Simulation summary

r2SCAN gives trigonal CaPt(PO4)2 (No. 147) a mean Bader charge (Ca) of 1.71 e, a mean Bader charge (Pt) of 1.82 e, a mean Bader charge (P) of 3.86 e and a mean Bader charge (O) of -1.41 e.